Simulation summary

## Ba2YRhO6 [Fm-3m]
r²SCAN results
cell volume: 578.8 Å³
number of atoms in the cell: 40

## Cd2AsCl [P3m1]
r²SCAN+D3(BJ) results
volume of the unit cell (Z = 1): 114.9 Å³